First-principles data

With v2-sregTM, we obtain for Pb2Sn2STe3 in P4mm (remark: doubtful) an extinction coefficient at 589 nm of 3.767.